Computed values

CaCoCuSi$_{2}$ (I$\bar{4}$m2, #119) / PBEsol+DMFT / Sommerfeld coefficient 10.965 mJ/(mol K²)
Mo (Im$\bar{3}$m, #229) / PBEsol+DMFT / Sommerfeld coefficient 1.532 mJ/(mol K²); vs experiment: Sommerfeld coefficient = 1.91 mJ/(mol K²) (bcc)
KRu$_{2}$O$_{6}$ (P$\bar{3}$1m, #162) / r2SCAN / E$_{hull}$ 36 meV/atom / cohesive energy per atom 4.58 eV atom⁻¹ / D(E$_{F}$) 0.19 per eV per atom / Sommerfeld parameter γ from the bare DOS at E$_{F}$ 4.05 mJ/(mol K²) / calculated density 4.12 g cm⁻³
Sc$_{6}$TeO$_{12}$ (R$\bar{3}$, #148) / r2SCAN / vib. entropy (50 K) 10 J/(mol K) / vib. entropy (100 K) 55 J/(mol K) / vib. entropy (200 K) 184 J/(mol K) / vib. entropy (298 K) 308 J/(mol K) / vib. entropy (600 K) 589 J/(mol K) / vib. entropy (1000 K) 819 J/(mol K)
Sc$_{4}$Ni$_{2}$Ir (R$\bar{3}$m, #166) / r2SCAN / E$_{hull}$ 46 meV/atom / cohesive energy per atom 5.24 eV atom⁻¹ / D(E$_{F}$) 0.42 per eV per atom / Sommerfeld parameter γ from the bare DOS at E$_{F}$ 7.00 mJ/(mol K²) / calculated density 6.51 g cm⁻³ / energy of formation including the spin-orbit interaction -0.591 eV atom⁻¹
Cu$_{2}$GeSe$_{2}$S (Imm2, #44) / r2SCAN / E$_{hull}$ 33 meV/atom / cohesive energy per atom 3.59 eV atom⁻¹ / D(E$_{F}$) 0.15 per eV per atom / Sommerfeld parameter γ from the bare DOS at E$_{F}$ 2.10 mJ/(mol K²) / calculated density 5.27 g cm⁻³
Mg$_{5}$Sn$_{6}$ (Immm, #71) / r2SCAN / E$_{hull}$ 152 meV/atom / cohesive energy per atom 2.58 eV atom⁻¹ / D(E$_{F}$) 0.38 per eV per atom / Sommerfeld parameter γ from the bare DOS at E$_{F}$ 10.0 mJ/(mol K²) / calculated density 5.11 g cm⁻³ / energy of formation including the spin-orbit interaction -0.023 eV atom⁻¹
Y$_{5}$Co$_{2}$In$_{2}$ (P$\bar{1}$, #2) / r2SCAN / E$_{hull}$ 124 meV/atom / cohesive energy per atom 4.14 eV atom⁻¹ / D(E$_{F}$) 0.51 per eV per atom / Sommerfeld parameter γ from the bare DOS at E$_{F}$ 10.89 mJ/(mol K²) / calculated density 5.84 g cm⁻³
Sc$_{2}$Ru$_{5}$B$_{2}$As (P4/mbm, #127) / r2SCAN / E$_{hull}$ 45 meV/atom / cohesive energy per atom 6.13 eV atom⁻¹ / D(E$_{F}$) 0.54 per eV per atom / Sommerfeld parameter γ from the bare DOS at E$_{F}$ 12.8 mJ/(mol K²) / calculated density 8.83 g cm⁻³
InGa$_{2}$Al$_{2}$P$_{5}$ (Imm2, #44) / r2SCAN / wavenumber of the lowest-lying optical phonon at the Brillouin zone centre (negative if imaginary) 68.14 cm⁻¹ / average linear thermal expansion coefficient at 300 K 3.927 ×10⁻⁶ K⁻¹ / macroscopic Grüneisen parameter at 300 K 0.600 / C$_{p}$(300 K) 214.2 J/(mol K) / third-law entropy at 298.15 K 248.8 J/(mol K)
CoPdSe3 (P-1) / r2SCAN / E$_{hull}$ 111 meV/atom / cohesive energy per atom 3.53 eV atom⁻¹ / D(E$_{F}$) 0.48 per eV per atom / Sommerfeld parameter γ from the bare DOS at E$_{F}$ 5.65 mJ/(mol K²) / calculated density 6.96 g cm⁻³
FeAuGa$_{2}$ (Pmma, #51) / PBEsol+DMFT / Sommerfeld coefficient 15.580 mJ/(mol K²)
melt-quenched amorphous Zr$_{0.69}$Si$_{0.26}$Hf$_{0.05}$O$_{2}$ / r2SCAN+rVV10 (remark: a learned potential made the glass) / phonon entropy at 300 K 2.12 k_B per atom / zero-point energy 77.4 meV/atom
SrMg$_{2}$WN$_{4}$ (Pmn2$_{1}$, #31) / r2SCAN / isochoric molar heat capacity at 50 K 23.2 J/(mol K) / isochoric molar heat capacity at 100 K 60.0 J/(mol K) / isochoric molar heat capacity at 200 K 116.8 J/(mol K) / isochoric molar heat capacity at 298 K 148.0 J/(mol K) / isochoric molar heat capacity at 600 K 182.4 J/(mol K) / isochoric molar heat capacity at 1000 K 192.8 J/(mol K)
LaCoIrGe$_{2}$ (I$\bar{4}$m2, #119) / r2SCAN / E$_{hull}$ 26 meV/atom / cohesive energy per atom 5.40 eV atom⁻¹ / D(E$_{F}$) 0.54 per eV per atom / Sommerfeld parameter γ from the bare DOS at E$_{F}$ 6.35 mJ/(mol K²) / calculated density 9.73 g cm⁻³ / energy of formation including the spin-orbit interaction -0.687 eV atom⁻¹
Ge$_{2}$Te$_{3}$ (C2/m, #12) / r2SCAN+rVV10, harmonic, at constant volume / harmonic heat capacity C$_{V}$ at 298 K (r2SCAN) 119.0 J/(mol K)
Hf$_{4}$Fe$_{4}$Co$_{2}$Rh$_{2}$AlIn$_{3}$ (Fmm2, #42) / PBEsol+DMFT / Sommerfeld coefficient 11.41 mJ/(mol K²)
Mo3Co2Ni (P-6m2), on the lattice of Mo3Ru2Ni / PBEsol+DMFT / Sommerfeld coefficient 30.270 mJ/(mol K²)
Y$_{12}$Cu$_{6}$Bi (Im$\bar{3}$, #204) / r2SCAN / E$_{hull}$ 23 meV/atom / cohesive energy per atom 4.21 eV atom⁻¹ / D(E$_{F}$) 0.86 per eV per atom / Sommerfeld parameter γ from the bare DOS at E$_{F}$ 38.4 mJ/(mol K²) / calculated density 5.61 g cm⁻³ / energy of formation including the spin-orbit interaction -0.247 eV atom⁻¹
CaLaPt2Si2 (P-3m1) / r2SCAN / E$_{hull}$ 56 meV/atom / cohesive energy per atom 5.56 eV atom⁻¹ / D(E$_{F}$) 0.78 per eV per atom / Sommerfeld parameter γ from the bare DOS at E$_{F}$ 11.04 mJ/(mol K²) / calculated density 7.97 g cm⁻³ / energy of formation including the spin-orbit interaction -1.093 eV atom⁻¹
CoZn$_{3}$ (I4/mmm, #139), in the CoNi$_{3}$ lattice / PBEsol+DMFT / Sommerfeld coefficient 4.872 mJ/(mol K²)
CaTi(SO4)3 (R3c) / r2SCAN / vib. entropy (50 K) 26 J/(mol K) / vib. entropy (100 K) 85 J/(mol K) / vib. entropy (200 K) 201 J/(mol K) / vib. entropy (298 K) 298 J/(mol K) / vib. entropy (600 K) 520 J/(mol K) / vib. entropy (1000 K) 714 J/(mol K)
NbCoNO (P4/nmm, #129) / PBEsol+DMFT / Sommerfeld coefficient 8.112 mJ/(mol K²)
MgTi$_{3}$N (Pm$\bar{3}$m, #221) / PBEsol+DMFT / Sommerfeld coefficient 8.945 mJ/(mol K²)
Hf3Fe2Pd2As4 (Pm) / r2SCAN / E$_{hull}$ 40 meV/atom / cohesive energy per atom 5.08 eV atom⁻¹ / D(E$_{F}$) 0.16 per eV per atom / Sommerfeld parameter γ from the bare DOS at E$_{F}$ 4.1 mJ/(mol K²) / calculated density 10.14 g cm⁻³ / energy of formation including the spin-orbit interaction -0.709 eV atom⁻¹
MoP (I4$_{1}$md, #109) / r2SCAN / vib. entropy (50 K) 1.4 J/(mol K) / vib. entropy (100 K) 8.8 J/(mol K) / vib. entropy (200 K) 27.8 J/(mol K) / vib. entropy (298 K) 43.6 J/(mol K) / vib. entropy (600 K) 75.6 J/(mol K) / vib. entropy (1000 K) 100.4 J/(mol K)
Hf$_{2}$Fe$_{12}$P$_{7}$ (P$\bar{6}$, #174) / r2SCAN / E$_{hull}$ 8 meV/atom / cohesive energy per atom 4.93 eV atom⁻¹ / D(E$_{F}$) 0.26 per eV per atom / Sommerfeld parameter γ from the bare DOS at E$_{F}$ 12.8 mJ/(mol K²) / calculated density 8.48 g cm⁻³ / energy of formation including the spin-orbit interaction -0.529 eV atom⁻¹
Cu$_{2}$Al$_{3}$ co-doped with Pd (2 of 8 Cu sites) and In (2 of 12 Al sites) / r2SCAN / relative formation volume ΔV$_{f}$/V$_{elements}$ 0.46 % / formation energy -0.3056 eV/atom / formation energy relative to competing phases 0.0404 eV/atom
Mg$_{15}$Zr (P$\bar{6}$m2, #187) / r2SCAN / E$_{hull}$ 21 meV/atom / cohesive energy per atom 1.94 eV atom⁻¹ / D(E$_{F}$) 0.42 per eV per atom / Sommerfeld parameter γ from the bare DOS at E$_{F}$ 16.0 mJ/(mol K²) / calculated density 2.10 g cm⁻³
Ba$_{6}$PdS$_{5}$ (C2/m, #12) / r2SCAN+rVV10 / isochoric molar heat capacity at 50 K 136 J/(mol K) / isochoric molar heat capacity at 100 K 229 J/(mol K) / isochoric molar heat capacity at 200 K 278 J/(mol K) / isochoric molar heat capacity at 298 K 289 J/(mol K) / isochoric molar heat capacity at 600 K 296 J/(mol K) / isochoric molar heat capacity at 1000 K 299 J/(mol K)
RhNi$_{4}$Al$_{5}$ (P4/mmm, #123) / PBEsol+DMFT / Sommerfeld coefficient 8.76 mJ/(mol K²)
La$_{4}$Ga$_{6}$O$_{15}$ (Ima2, #46) / r2SCAN / vib. entropy (50 K) 48 J/(mol K) / vib. entropy (100 K) 155 J/(mol K) / vib. entropy (200 K) 370 J/(mol K) / vib. entropy (298 K) 548 J/(mol K) / vib. entropy (600 K) 925 J/(mol K) / vib. entropy (1000 K) 1230 J/(mol K)